{"compound": "Ti3Co", "space_group": "Pm-3m", "method": "PBEsol", "conventional cell volume (Z = 1) [Å³]": 57.91}